Calculated properties

triclinic C15H15BrN2O3 in P-1, #2 by r2SCAN+rVV10 => energy above hull 231 meV/atom, cohesive energy 4.93 eV/atom, density 1.72 g/cm³